According to DFT-r2SCAN, Rh5CuZn6 (Immm) has a ρλ along the worst axis of 13.5 ×10⁻¹⁶ Ω m². At the DFT-r2SCAN level, SrAuZn2Al (I4mm) shows a ρλ along the worst axis of 15.6 ×10⁻¹⁶ Ω m². At the DFT-r2SCAN level, BaNi2Bi2 (C2/m) shows a ρλ along the worst axis of 27.2 ×10⁻¹⁶ Ω m². At the DFT-r2SCAN level, LiEu2Ge3 (Pnnm) shows a ρλ along the worst axis of 846 ×10⁻¹⁶ Ω m². At the DFT-r2SCAN level, YbF2 (ytterbium(II) fluoride) (P42/mnm) shows a ρλ along the worst axis of 69.9 ×10⁻¹⁶ Ω m² and a transport spin polarization of 21 %. At the DFT-r2SCAN level, Hf2BTe (R-3m) shows a ρλ along the worst axis of 119 ×10⁻¹⁶ Ω m². At the DFT-r2SCAN level, BaPdAlSi2 (I-4m2) shows a ρλ along the worst axis of 30.3 ×10⁻¹⁶ Ω m². At the DFT-r2SCAN level, ScNb6Sn6 (P6/mmm) shows a ρλ along the worst axis of 52.5 ×10⁻¹⁶ Ω m².